{"formula": "In3 Rh1", "sg": "Cmcm", "xc": "r2SCAN", "conventional cell volume [Å³]": 332.3, "number of atoms in the cell": 16, "volume per atom [Å³]": 20.77}
{"formula": "Cu1 La1 P1", "sg": "I4_1md", "xc": "r2SCAN", "conventional cell volume (12 atoms) [Å³]": 240.5, "volume per atom [Å³]": 20.04}